DFT results

* Ba2 Bi1 Sn3 Zn4 (space group P$\bar{4}$m2): r2SCAN meta-GGA real part of the dielectric function at 633 nm 7.3, optical dielectric constant (imaginary part, 633 nm) 25